Computed values

According to GGA-PBEsol, CoMn3 [#129] (remark: doubtful) has a bulk modulus K of 242 GPa. At the HSE06 level, Rh3Al5 [#187] shows a lowest optical phonon frequency at Γ (imaginary shown as negative) of 53.68 cm^-1. According to r²SCAN, Ba2CuAu4Ge3 [#115] has a DOS at EF with SOC of 0.40 per eV per atom. According to r²SCAN, YMnNi2As2 [#164] has a volumetric mass density of 7.25 g/cm3, a cohesion energy of 4.52 eV atom⁻¹ and a density of states at the Fermi energy of 0.473 per eV per atom.